DFT-r2SCAN predicts that FePt4 (I4/m) has a bulk elastic modulus of 247 GPa. revTPSS predicts that TeI4 (I41/amd) (remark: it relaxed far from the starting structure) has a formation enthalpy of -0.12 eV/atom. Measurements on TeI4 (phase not stated) find a formation enthalpy of -42 kJ/mol (298 K, e.m.f. of galvanic cells). HSE06 with spin–orbit coupling predicts that holes in La3ONS2 (C2/m) has a S (900 K, doping 1e+18 cm⁻³) of 809 μV K⁻¹, a S (900 K, doping 1e+19 cm⁻³) of 611 μV K⁻¹, a S (900 K, doping 1e+20 cm⁻³) of 412 μV K⁻¹ and a S (900 K, doping 1e+21 cm⁻³) of 212 μV K⁻¹. diffusion Monte Carlo on cohesion (with LDA's fixed nodes) gives Mg3Al2Se6 (R3) a DMC cohesive energy of 3.77 eV/atom.